Calculated properties

Crystal & Space group & Functional & Result \\
\hline
La5YMg2 & I4/mmm & DFT-r2SCAN & electrons per atom (filled shells, La 5d) 2.5; band centre from the Fermi level (filled shells, La 5d) -1.00 eV; electrons per atom (filled shells, La 4f) 0.1; band centre from the Fermi level (filled shells, La 4f) -0.60 eV; electrons per atom (filled shells, Y 4d) 1.9; band centre from the Fermi level (filled shells, Y 4d) -0.91 eV \\
EuYSi4N7 & P63mc & DFT-r2SCAN & electrons per atom (filled shells, Eu 5d) 0.9; band centre from the valence band top (filled shells, Eu 5d) -4.65 eV; electrons per atom (filled shells, Eu 4f) 7.0; band centre from the valence band top (filled shells, Eu 4f) -0.15 eV; electrons per atom (filled shells, Y 4d) 1.3; band centre from the valence band top (filled shells, Y 4d) -5.52 eV \\
Al$_3$CuRh$_2$Zr$_3$ & P$\bar{6}$2m & DFT-r2SCAN & electrons per atom (filled shells, Al 3p) 2.4; band centre from the Fermi level (filled shells, Al 3p) -2.97 eV \\
Th3AlC3 & P4/mmm & DFT-r2SCAN & electrons per atom (filled shells, Th 6d) 2.4; electrons per atom (filled shells, Th 5f) 0.5; band centre from the Fermi level (filled shells, Th 5f) -1.78 eV; electrons per atom (filled shells, Al 3p) 1.8; electrons per atom (filled shells, C 2p) 3.2; band centre from the Fermi level (filled shells, C 2p) -2.10 eV \\
BiGaSr$_4$ & C2/c & DFT-r2SCAN & electrons per atom (filled shells, Bi 6p) 4.9; band centre from the Fermi level (filled shells, Bi 6p) -2.26 eV \\
CuRhV$_6$ & Pm$\bar{3}$ & DFT-r2SCAN & electrons per atom (filled shells, V 3d) 4.0; band centre from the Fermi level (filled shells, V 3d) -1.76 eV; electrons per atom (filled shells, Rh 4d) 8.2; band centre from the Fermi level (filled shells, Rh 4d) -3.87 eV; electrons per atom (filled shells, Cu 3d) 9.6; band centre from the Fermi level (filled shells, Cu 3d) -3.82 eV \\
Ir$_2$Rh$_5$Co & I4/mmm & DFT-r2SCAN & electrons per atom (filled shells, Co 3d) 7.6; band centre from the Fermi level (filled shells, Co 3d) -2.78 eV; electrons per atom (filled shells, Rh 4d) 8.2; band centre from the Fermi level (filled shells, Rh 4d) -3.13 eV; electrons per atom (filled shells, Ir 5d) 7.8; band centre from the Fermi level (filled shells, Ir 5d) -3.80 eV \\
Ag$_2$F$_3$ & C2/c & DFT-r2SCAN & electrons per atom (filled shells, Ag 4d) 9.6; band centre from the valence band top (filled shells, Ag 4d) -1.69 eV; electrons per atom (filled shells, F 2p) 5.7; band centre from the valence band top (filled shells, F 2p) -3.76 eV \\
Pd$_4$LaCaGe$_2$ & P$\bar{6}$m2 & DFT-r2SCAN & electrons per atom (filled shells, Ge 4s) 1.5; band centre from the Fermi level (filled shells, Ge 4s) -9.02 eV; electrons per atom (filled shells, Ge 4p) 3.1; band centre from the Fermi level (filled shells, Ge 4p) -3.13 eV \\
C$_{12}$H$_{12}$FNO$_3$ & P$\bar{1}$ & r2SCAN+rVV10 & electrons per atom (filled shells, N 2p) 3.6; band centre from the valence band top (filled shells, N 2p) -6.72 eV; electrons per atom (filled shells, F 2p) 5.3; band centre from the valence band top (filled shells, F 2p) -6.38 eV \\
Y$_3$As$_2$Se & Immm & DFT-r2SCAN & electrons per atom (filled shells, Y 4d) 2.0; electrons per atom (filled shells, As 4s) 1.5; band centre from the Fermi level (filled shells, As 4s) -11.33 eV; electrons per atom (filled shells, As 4p) 4.0; band centre from the Fermi level (filled shells, As 4p) -3.20 eV; electrons per atom (filled shells, Se 4p) 4.7 \\
Ba3Pd4Cu4 & I-43m & DFT-r2SCAN & electrons per atom (filled shells, Ba 5p) 6.0; band centre from the Fermi level (filled shells, Ba 5p) -13.75 eV; electrons per atom (filled shells, Pd 4d) 9.6; band centre from the Fermi level (filled shells, Pd 4d) -2.68 eV; electrons per atom (filled shells, Cu 3d) 9.8; band centre from the Fermi level (filled shells, Cu 3d) -2.30 eV \\
UPbK$_2$Br$_8$ & P2/m & r2SCAN+U & electrons per atom (filled shells, U 5f) 2.8; band centre from the valence band top (filled shells, U 5f) -1.06 eV; electrons per atom (filled shells, Br 4p) 5.4; band centre from the valence band top (filled shells, Br 4p) -1.74 eV \\
Ca3Ni7Al2 & R-3m & DFT-r2SCAN & electrons per atom (filled shells, Ni 3d) 9.0; band centre from the Fermi level (filled shells, Ni 3d) -1.73 eV; electrons per atom (filled shells, Al 3p) 2.5; band centre from the Fermi level (filled shells, Al 3p) -3.50 eV \\
MnNiRuAl & F-43m & DFT-r2SCAN & electrons per atom (filled shells, Al 3p) 2.4; band centre from the Fermi level (filled shells, Al 3p) -3.64 eV \\
Fe$_2$CoKBr$_8$ & P1 & r2SCAN+U+rVV10 & electrons per atom (filled shells, K 3p) 6.0; band centre from the valence band top (filled shells, K 3p) -12.79 eV; electrons per atom (filled shells, Co 3d) 7.3; band centre from the valence band top (filled shells, Co 3d) -4.04 eV; electrons per atom (filled shells, Fe 3d) 6.1; band centre from the valence band top (filled shells, Fe 3d) -4.96 eV \\
CdAlBiTe & R3m & r2SCAN+rVV10 & electrons per atom (filled shells, Cd 4d) 10; band centre from the valence band top (filled shells, Cd 4d) -8.76 eV; electrons per atom (filled shells, Al 3p) 1.8; electrons per atom (filled shells, Bi 6s) 1.6; band centre from the valence band top (filled shells, Bi 6s) -10.76 eV; electrons per atom (filled shells, Bi 6p) 3.7 \\
Sn$_4$AuPd$_2$ & R$\bar{3}$m & DFT-r2SCAN & electrons per atom (filled shells, Pd 4d) 9.3; band centre from the Fermi level (filled shells, Pd 4d) -3.71 eV; electrons per atom (filled shells, Au 5d) 9.6; band centre from the Fermi level (filled shells, Au 5d) -5.02 eV; electrons per atom (filled shells, Sn 5s) 1.5; band centre from the Fermi level (filled shells, Sn 5s) -7.28 eV \\
C$_{13}$H$_{11}$BrN$_2$O$_3$S & P2$_1$ & r2SCAN+rVV10 & electrons per atom (filled shells, C 2p) 2.7; band centre from the valence band top (filled shells, C 2p) -5.17 eV; electrons per atom (filled shells, H 1s) 0.6; band centre from the valence band top (filled shells, H 1s) -6.56 eV; electrons per atom (filled shells, O 2p) 4.8; band centre from the valence band top (filled shells, O 2p) -4.10 eV \\
Rh5In7 & I4mm & DFT-r2SCAN & electrons per atom (filled shells, Rh 4d) 8.5; band centre from the Fermi level (filled shells, Rh 4d) -2.16 eV; electrons per atom (filled shells, In 5s) 1.1; band centre from the Fermi level (filled shells, In 5s) -5.62 eV; electrons per atom (filled shells, In 5p) 1.8; band centre from the Fermi level (filled shells, In 5p) -3.21 eV \\
Pd$_2$Mg$_3$Sc & Pmc2$_1$ & DFT-r2SCAN & electrons per atom (filled shells, Sc 3d) 1.8; band centre from the Fermi level (filled shells, Sc 3d) -1.95 eV; electrons per atom (filled shells, Pd 4d) 9.6; band centre from the Fermi level (filled shells, Pd 4d) -3.46 eV \\
Cu$_3$Ca$_2$SrBaTlO$_9$ & Pm & DFT-r2SCAN & electrons per atom (filled shells, Cu 3d) 9.2; band centre from the Fermi level (filled shells, Cu 3d) -2.85 eV; electrons per atom (filled shells, O 2p) 5.2; band centre from the Fermi level (filled shells, O 2p) -2.48 eV \\
In$_2$Y$_6$CO & Fm$\bar{3}$m & DFT-r2SCAN & electrons per atom (filled shells, C 2p) 3.3; band centre from the Fermi level (filled shells, C 2p) -2.71 eV; electrons per atom (filled shells, O 2p) 4.9; band centre from the Fermi level (filled shells, O 2p) -6.21 eV \\
Sn$_4$Ni$_4$La$_3$ & Immm & DFT-r2SCAN & electrons per atom (filled shells, Sn 5s) 1.4; band centre from the Fermi level (filled shells, Sn 5s) -7.59 eV; electrons per atom (filled shells, Sn 5p) 3.0; band centre from the Fermi level (filled shells, Sn 5p) -2.42 eV \\